Within DFT (r2SCAN), MgO3Pb (R3c) (temp. 300 K) is found to have a cubic force at classical thermal amplitudes (% of harmonic) of 17, a four-phonon scattering as a percentage of all scattering of heat-carrying phonons of 3 and a 100 × κC/(κP + κC) of 2.